Simulation summary

formula  symmetry  case  functional  remark  result
As2 Ca1 Mg2  #164  antisite Ca on the Mg sublattice (Ca_Mg), in the growth that favours it most  r²SCAN with HSE06 band edges  -  formation energy with Fermi level at valence band top (charge 0) 0.48 eV
Ca2 Ge1 O4  #62  interstitial Ge (Ge_i), in the growth that favours it most  r²SCAN with HSE06 band edges  further charges may be stable  formation energy with Fermi level at valence band top (charge +4) -6.37 eV; formation energy with Fermi level at valence band top (charge +3) -4.61 eV; formation energy with Fermi level at valence band top (charge +2) -2.88 eV; formation energy with Fermi level at valence band top (charge 0) 4.27 eV
Cu2ZnGeSe2S2  Pmn21  N on S's site, site 2a at 0 0.34 0.11, in the growth that favours it most  r²SCAN with HSE06 band edges  -  formation energy with Fermi level at valence band top (charge 0) 2.91 eV; formation energy with Fermi level at valence band top (charge -1) 3.01 eV
yavapaiite-type BaGe(PO4)2  -  C-on-O substitution (C_O), site 8j at 0.02 0.25 0.32, in the growth that favours it most  r²SCAN with HSE06 band edges  further charges may be stable  formation energy with Fermi level at valence band top (charge 0) 4.64 eV; formation energy with Fermi level at valence band top (charge -1) 8.23 eV; formation energy with Fermi level at valence band top (charge -2) 13.45 eV
In1 O6 Rh1 Sr3  #167  Li-on-Sr substitution (Li_Sr), in the growth that favours it most  r²SCAN with HSE06 band edges  further charges may be stable  formation energy with Fermi level at valence band top (charge 0) 1.37 eV; formation energy with Fermi level at valence band top (charge -1) 2.21 eV
Ra2 Se3 Sr1  #164  antisite Ra on the Sr sublattice (Ra_Sr), in the growth that favours it most  r²SCAN+rVV10 with HSE06 band edges  -  formation energy with Fermi level at valence band top (charge +2) 0.89 eV; formation energy with Fermi level at valence band top (charge 0) 0.04 eV
PrInO3 perovskite  -  interstitial In (In_i), in the growth that favours it most  r²SCAN with HSE06 band edges  further charges may be stable  formation energy with Fermi level at valence band top (charge +3) -2.93 eV; formation energy with Fermi level at valence band top (charge +1) 3.02 eV
Mg1 O3 Si1  #61  Li-on-Mg substitution (Li_Mg), site 8c at 0.14 0.12 0.51, in the growth that favours it most  r²SCAN with HSE06 band edges  further charges may be stable  formation energy with Fermi level at valence band top (charge 0) 1.23 eV; formation energy with Fermi level at valence band top (charge -1) 3.28 eV
ordered Hg0.25Cd0.75Cl2  #166  H in an interstitial position (H_i), in the growth that favours it most  r²SCAN+rVV10 with HSE06 band edges  further charges may be stable  formation energy with Fermi level at valence band top (charge +1) -0.80 eV; formation energy with Fermi level at valence band top (charge -1) 4.59 eV
rhombohedral GeTe  -  Hf-on-Ge substitution (Hf_Ge), in the growth that favours it most  r²SCAN+rVV10 with HSE06 band edges  further charges may be stable  formation energy with Fermi level at valence band top (charge +2) 1.18 eV; formation energy with Fermi level at valence band top (charge +1) 1.90 eV; formation energy with Fermi level at valence band top (charge 0) 2.63 eV
O8 Sn1 Te3  #206  H in an interstitial position (H_i), in the growth that favours it most  r²SCAN with HSE06 band edges  -  formation energy with Fermi level at valence band top (charge +1) -2.19 eV; formation energy with Fermi level at valence band top (charge -1) 5.42 eV
LiBeP  P4/nmm  Yb on Li's site, in the growth that favours it most  r²SCAN with HSE06 band edges  -  formation energy with Fermi level at valence band top (charge +2) -0.01 eV; formation energy with Fermi level at valence band top (charge +1) 0.06 eV; formation energy with Fermi level at valence band top (charge 0) 1.80 eV